Calculated properties

La<sub>5</sub>Zn<sub>2</sub>Si (lanthanum zinc silicide) (space group I4/mcm, No. 140) / r2SCAN meta-GGA / energy above the hull (EAH) 36 meV atom⁻¹ / cohesive energy E<sub>c</sub> 3.77 eV/atom / volumetric mass density 6.21 g cm⁻³
monoclinic K<sub>2</sub>TeBr<sub>6</sub> (space group P2<sub>1</sub>/c, No. 14) / r2SCAN+rVV10 / energy above the hull (EAH) 0.0 meV atom⁻¹ / cohesive energy E<sub>c</sub> 2.63 eV/atom / volumetric mass density 3.83 g cm⁻³ / DFT+SOC formation energy -1.147 eV/atom
RbSr<sub>4</sub>(BO<sub>3</sub>)<sub>3</sub> (space group Ama2, No. 40) / r2SCAN meta-GGA / energy above the hull (EAH) 0.0 meV atom⁻¹ / cohesive energy E<sub>c</sub> 6.05 eV/atom / volumetric mass density 4.41 g cm⁻³
C<sub>8</sub>H<sub>3</sub>BrO<sub>4</sub>Zn (space group P2<sub>1</sub>/c, No. 14) / r2SCAN+rVV10 / energy above the hull (EAH) 231 meV atom⁻¹ / cohesive energy E<sub>c</sub> 5.40 eV/atom / volumetric mass density 2.52 g cm⁻³